Task: estimate the the RPA on the volume (on r²SCAN's orbitals) result for Mg2Al2SiO5(OH)4 (P2_1, monoclinic).
Answer: volume in the random-phase approximation 9.54 A^3/atom